Simulation summary

Ca3Al2Si3O12 in Ia-3d, no. 230
functional: HSEsol
unit cell volume (Z = 8): 1627 Å³

Ca2Cr2O5 in Pbam, no. 55
functional: PET-OMat-S (machine-learned potential)
remark: not the ground state
cell volume: 220.7 Å³
number of atoms in the cell: 18

Ag2BiSnSe4 in R3m
functional: r²SCAN
unit cell volume (hexagonal axes, 24 atoms): 587.8 Å³
volume per atom: 24.49 Å³

Sr2MgGa4Sn3 in P-4m2
functional: r²SCAN
cell volume V (10 atoms): 256.8 Å³

AlBN2 in R3m, no. 160
functional: AM05
unit cell volume (hexagonal axes, Z = 6): 195.6 Å³

Lu4N2TeSSe in Cm, no. 8
functional: r2SCAN+D3(BJ)
volume of the unit cell (Z = 2): 385.6 Å³

CsRbPbBrI3 in Imm2, no. 44
functional: PET-MAD-S 1.6 (machine-learned potential)
volume of the unit cell (14 atoms): 705.7 Å³
volume per atom: 50.41 Å³

NaLiAlBTe4 in I-4, no. 82
functional: B3LYP
unit cell volume: 469.6 Å³
number of atoms in the cell: 16

Ti3Cu2 in I4/mmm, no. 139
functional: HSE06
volume of the conventional unit cell: 148.9 Å³
number of atoms in the cell: 10

W5V2 in I4/mmm, no. 139
functional: PBEsol
unit cell volume: 209.4 Å³
number of formula units Z: 2
volume per atom: 14.95 Å³

Sc2GaN3 in C2/c, no. 15
functional: PBEsol
volume of the unit cell (24 atoms): 255.4 Å³

Co2Ag3Al2 in C2/m, no. 12
functional: PBEsol
volume of the unit cell: 195.5 Å³
number of formula units Z: 2

GeO2 in C2/c, no. 15
functional: r²SCAN
cell volume: 633.2 Å³
number of atoms in the cell: 48

C4H10Br2CuN10 in P-1, no. 2
functional: HSE06+D3(BJ)
unit cell volume (Z = 1): 291.0 Å³

AlB2-type HoB2
functional: vdW-DF3-opt2
volume of the conventional unit cell (Z = 1): 35.25 Å³

N in P42/mnm, no. 136
functional: r2SCAN+rVV10
cell volume: 80.64 Å³
number of atoms in the cell: 4
volume per atom: 20.16 Å³

MoCo2Ti in I4/mmm, no. 139
functional: MACE-MPA-0 (machine-learned potential)
unit cell volume (8 atoms): 104.5 Å³
volume per atom: 13.06 Å³

Cd4S3Te in Cm, no. 8
functional: PBEsol+D3(BJ)
cell volume: 417.6 Å³
number of formula units Z: 2

tulameenite (FePt2Cu)
functional: MACE-MPA-0 (machine-learned potential)
remark: not the ground state
cell volume V: 55.99 Å³
number of atoms in the cell: 4

ScMgGa2 in P4/mmm
functional: r²SCAN
cell volume V: 71.80 Å³
number of atoms in the cell: 4

AlN in P-6m2, no. 187
functional: r2SCAN+rVV10
conventional cell volume (Z = 2): 47.12 Å³

rhombohedral Bi2Te3
functional: r2SCAN+D4
volume of the unit cell (hexagonal axes): 531.6 Å³
number of atoms in the cell: 15

NbCoNi4 in F-43m, no. 216
functional: r²SCAN
cell volume (24 atoms): 282.2 Å³

LiSr2AgSb2 in P-6m2, no. 187
functional: PBEsol
volume of the conventional unit cell (6 atoms): 163.2 Å³